First-principles data

| compound | case | method | bilayer E_bind per unit area [J/m²] |
|---|---|---|---|
| SnS2 | sheet, two layers, parallel, S over Sn | SevenNet-l3i5+D3(BJ) (machine-learned potential) | 0.316 |
| ordered In0.5Ga0.5S | sheet, parallel bilayer, S-on-S stacking | PBE+D3(BJ) | 0.185 |
| ordered In0.5Ga0.5S0.5Se0.5 | sheet, two monolayers stacked with a 180° twist, selenium above gallium | PBE+D3(BJ) | 0.291 |